Computed values

Crystal & Symmetry & Theory & 450 nm reflectance [%] & 550 nm reflectance [%] & 633 nm reflectance [%] & 650 nm reflectance [%] \\
\hline
Y2Pt3Zn & P63/mmc & r2SCAN meta-GGA & 55 & 54 & 52 & 53 \\
AsP & R-3m & r²SCAN+rVV10 & 53 & 49 & 45 & 45 \\
hexagonal GaPdLa & P$\bar{6}$2m & r2SCAN meta-GGA & 48 & 55 & 54 & 53 \\
monoclinic Yb$_{3}$Li$_{4}$Ge$_{2}$N$_{6}$ & C2/m & r2SCAN meta-GGA & 17 & 14 & 16 & 17 \\
tetragonal ZnLa$_{6}$N$_{2}$ & I4/mmm & r²SCAN+rVV10 & 49 & 60 & 67 & 68 \\
Cu5As2 & Ibam & r2SCAN meta-GGA & 56 & 50 & 44 & 43 \\
tetragonal Sr$_{2}$Na & I4/mmm & r2SCAN meta-GGA & 63 & 72 & 78 & 79 \\
tetragonal BiGa$_{2}$La & P4/mmm & r²SCAN+rVV10 & 63 & 69 & 76 & 76 \\
CaTaRu2 & P4/mmm & r2SCAN meta-GGA & 52 & 49 & 46 & 49 \\
CuAgZn3 & Pnma & r2SCAN meta-GGA & 70 & 76 & 75 & 75 \\
Ca2AgGa4Al3 & P-4m2 & r2SCAN meta-GGA & 62 & 54 & 54 & 56 \\
tetragonal CuLaGe & I4$_{1}$md & r2SCAN meta-GGA & 40 & 44 & 46 & 46 \\
PdCu & R-3m & r2SCAN meta-GGA & 58 & 64 & 66 & 67 \\
Ho4IrIn & F-43m & r2SCAN meta-GGA & 54 & 47 & 45 & 47 \\
orthorhombic Ga$_{10}$NiY$_{3}$ & Pmmm & r2SCAN meta-GGA & 54 & 57 & 57 & 57 \\
Ba3Rh2Bi4 & C2/m & r²SCAN+rVV10 & 43 & 46 & 48 & 48 \\
hexagonal Hg$_{2}$Yb & P6/mmm & r2SCAN meta-GGA & 50 & 69 & 72 & 72 \\
monoclinic Sn$_{2}$GaBa$_{2}$ & C2/m & r2SCAN meta-GGA & 52 & 50 & 49 & 48 \\
tetragonal Pt$_{7}$CaSb$_{2}$P$_{2}$ & I4/mmm & r2SCAN meta-GGA & 59 & 61 & 57 & 58 \\
tetragonal CdAu$_{2}$Mg$_{3}$Li$_{2}$ & P$\bar{4}$m2 & r2SCAN meta-GGA & 18 & 81 & 88 & 88 \\
TaFeRhGa & F-43m & r2SCAN meta-GGA & 49 & 48 & 48 & 48 \\
Ta2Nb4Mo & P-1 & r2SCAN meta-GGA & 55 & 55 & 57 & 58 \\
tetragonal Pt$_{4}$Rh$_{4}$Cr & I4/mmm & r2SCAN meta-GGA & 70 & 72 & 74 & 74 \\
La5In4Ga & P4/mmm & r2SCAN meta-GGA & 59 & 63 & 57 & 57 \\